compound  space group  method  remark  c-axis κ_lat at 300 K [W/(m K)]
KLiTe  P4/nmm  PBEsol  doubtful  1.329